Simulation summary

## Sr2AcGa2N3 (I4/mmm)
r²SCAN results
energy of formation: -0.86 eV/atom

## lithium hexafluorohafnate (Li2HfF6) (P-31m, #162)
r²SCAN results
static permittivity: 8.5